Task: estimate the r²SCAN+rVV10 result for GeI2Cl in C2/m.
Answer: total spin moment per formula unit 0.00 μB

Q: What does DFT-r2SCAN give for monoclinic In₂Ba₈Si in No. 12?
A: The total spin moment per formula unit is 2.0 μB.